Simulation summary

We ran PBE on D022 TaNi3 in I4/mmm and found that its formation energy is -0.4 eV atom⁻¹.
We ran r2SCAN on B2 TiBe (no spin) and found that its formation energy is -0.2 eV atom⁻¹.
When Hf3Ni2PtSn3 in Imm2 is calculated with r2SCAN, the formation energy is -0.8 eV atom⁻¹.
When KMgBi in P4/nmm, tetragonal is calculated with r2SCAN, the formation energy is -0.6 eV atom⁻¹.
When NaScF4 in P1 is calculated with r2SCAN, the formation energy is -3.8 eV atom⁻¹.
We ran r2SCAN+D3 on (HF)3(NF3) in P21 and found that its formation energy is -1.2 eV atom⁻¹.
We ran r2SCAN on BaTeO$_3$ (barium tellurite) in Pnma, orthorhombic and found that its formation energy is -2.0 eV atom⁻¹.
We ran r2SCAN+rVV10 on Tl4V2O7 in P-3m1 and found that its formation energy is -1.9 eV atom⁻¹.
We ran r2SCAN on PtHgIn in F$\bar{4}$3m, cubic and found that its formation energy is -0.3 eV atom⁻¹.
We ran r2SCAN on Zr5Be2C5 in R-3m and found that its formation energy is -0.8 eV atom⁻¹.
When elpasolite cesium sodium bismuth chloride is calculated with r2SCAN, the formation energy is -1.9 eV atom⁻¹.
We ran r2SCAN on YIrP in Pnma, orthorhombic and found that its formation energy is -1.2 eV atom⁻¹.
We ran r2SCAN on Mn$_7$PoO$_{12}$ in Im$\bar{3}$, cubic and found that its formation energy is -1.8 eV atom⁻¹.
We ran PBE on K$_3$VO$_4$ (potassium orthovanadate) in I$\bar{4}$2m, tetragonal (no spin) and found that its formation energy is -2.1 eV atom⁻¹.
When HfZrO$_4$ (HZO) in P2$_1$, monoclinic is calculated with HSE06, the formation energy is -3.6 eV atom⁻¹.
When LaY2Ag3 in P-3m1 is calculated with r2SCAN, the formation energy is -0.3 eV atom⁻¹.
When Ir2SiS3 in P21 is calculated with r2SCAN+rVV10, the formation energy is -0.6 eV atom⁻¹.
When LaNi$_2$BP$_2$ in I4/mmm, tetragonal is calculated with r2SCAN, the formation energy is -0.8 eV atom⁻¹.
When V$_2$Fe$_3$CoGa$_2$ in R3m, rhombohedral is calculated with MACE-MPA-0 (machine-learned potential), the formation energy is -0.3 eV atom⁻¹.
When Co3O4 in I222 is calculated with r2SCAN+U, the formation energy is -1.0 eV atom⁻¹. Experiment gives Co3O4 (Fd-3m) a formation enthalpy of -891 kJ/mol.
We ran rev-vdW-DF2 on CaCu$_2$ in Imma, orthorhombic and found that its formation energy is -0.2 eV atom⁻¹.
We ran PBEsol on TaTiMo$_2$ in P2/m, monoclinic and found that its formation energy is -0.1 eV atom⁻¹.
When Nb$_4$C$_2$N in I4/mmm, tetragonal is calculated with r2SCAN, the formation energy is -0.8 eV atom⁻¹.
When shandite-type Ni$_3$Sn$_2$S$_2$ is calculated with PW91 (remark: doubtful: it includes the strain energy of another functional's geometry), the formation energy is -0.4 eV atom⁻¹.
When Li$_2$ZnGe$_3$ in Pna2$_1$, orthorhombic is calculated with r2SCAN, the formation energy is -0.2 eV atom⁻¹.
When Pb$_2$ZnSe$_2$Te in I4/mmm, tetragonal is calculated with WC (remark: doubtful: it includes the strain energy of another functional's geometry), the formation energy is -0.4 eV atom⁻¹.
We ran r2SCAN on ScNi$_2$Ge$_3$ in I4/mmm, tetragonal and found that its formation energy is -0.5 eV atom⁻¹.
When Tl2MnF6 in P-3m1 is calculated with PBE, the formation energy is -2.2 eV atom⁻¹.
We ran HSE06 on NaCuSe in P6$_3$/mmc, hexagonal and found that its formation energy is -0.8 eV atom⁻¹.
When GaAl$_2$P$_2$As in Imm2, orthorhombic is calculated with PBE, the formation energy is -0.5 eV atom⁻¹.
We ran r2SCAN on NaLiIn$_5$ in P4/mmm, tetragonal and found that its formation energy is -0.2 eV atom⁻¹.
When Rb$_3$Sn$_2$I$_9$ in P3m1, trigonal is calculated with r2SCAN+rVV10, the formation energy is -1.0 eV atom⁻¹.